{"formula": "La3CuO6", "sg": "P2/m", "xc": "r2SCAN+U", "conventional cell volume [Å³]": 148.7, "number of atoms in the cell": 10}
{"formula": "tetragonal Ti2VIn", "sg": "P4/mmm, no. 123", "xc": "r²SCAN", "conventional cell volume [Å³]": 69.52, "number of atoms in the cell": 4, "volume per atom [Å³]": 17.38}
{"formula": "monoclinic LuTi2Se4", "sg": "C2/m, no. 12", "xc": "r²SCAN", "conventional cell volume [Å³]": 311.4, "number of atoms in the cell": 14}
{"formula": "TiCuRu2", "sg": "R3m", "xc": "PET-OMat-S (machine-learned potential)", "conventional cell volume (hexagonal axes) [Å³]": 170.0, "number of atoms in the cell": 12}
{"formula": "tetragonal BeGaAlTe4", "sg": "I-4, no. 82", "xc": "HSE06", "conventional cell volume [Å³]": 404.0, "number of formula units Z": 2, "volume per atom [Å³]": 28.86}
{"formula": "Hf3P2Se3", "sg": "P-62m", "xc": "PET-OMat-S (machine-learned potential)", "conventional cell volume (Z = 1) [Å³]": 167.7}
{"formula": "tetragonal CuNiSb", "sg": "P4/nmm, no. 129", "xc": "AM05", "conventional cell volume [Å³]": 89.90, "number of atoms in the cell": 6}
{"formula": "hexagonal cesium calcium bromide", "sg": "P6_3/mmc, no. 194", "xc": "PET-OMat-S (machine-learned potential)", "conventional cell volume (10 atoms) [Å³]": 400.7}
{"formula": "Ti4TaRu5", "sg": "P4/mmm", "xc": "r²SCAN", "conventional cell volume (10 atoms) [Å³]": 146.6}
{"formula": "trigonal MgYIr2In2", "sg": "P-3m1, no. 164", "xc": "HSE06", "conventional cell volume [Å³]": 118.2, "number of atoms in the cell": 6}
{"formula": "Ba2La2MnO6", "sg": "I4/mmm", "xc": "PET-OMat-S (machine-learned potential)", "conventional cell volume [Å³]": 388.7, "number of atoms in the cell": 22}
{"formula": "monoclinic ZrNbSn2Se8", "sg": "Pm, no. 6", "xc": "r2SCAN+D3(BJ)", "conventional cell volume (Z = 1) [Å³]": 308.6}